{"compound": "cubic MnCo intermetallic", "space_group": "Pm-3m", "method": "r2SCAN", "plasma energy ħω_p [eV]": 5.43, "√⟨v_F²⟩ [×10⁵ m/s]": 4.18, "ρλ [×10⁻¹⁶ Ω m²]": 7.63, "transport spin polarization [%]": 85}
{"compound": "RbTeO3", "space_group": "Cc", "method": "r2SCAN", "cell volume per atom [Å³ per atom]": 18.1}